Computed values

KSc5Se8 (C2/m) by r²SCAN+SOC => valence split off energy 0.38 eV, valence spin splitting 0.00 meV, valence spin splitting coefficient α 0.00 eV Å, conduction spin splitting 0.00 meV, conduction spin splitting coefficient α 0.00 eV Å
defect chalcopyrite HgIn2Te4 by r²SCAN+SOC => valence split off energy 0.80 eV, valence spin splitting 0.00 meV, valence spin splitting coefficient α 0.17 eV Å, conduction spin splitting 0.00 meV, conduction spin splitting coefficient α 0.26 eV Å